Task: estimate the HSE06 with spin–orbit coupling result for electrons in cubic perovskite silver niobate.
Answer: (PF/τ)_max (300 K) 30 ×10¹⁰ W/(m K² s), (PF/τ)_max (600 K) 73 ×10¹⁰ W/(m K² s) and (PF/τ)_max (900 K) 110 ×10¹⁰ W/(m K² s)

Q: What does PET-OMAD-S (machine-learned potential) give for Pb3S7Zn4 [Cm]?
A: The ΔHf is -0.57 eV per atom.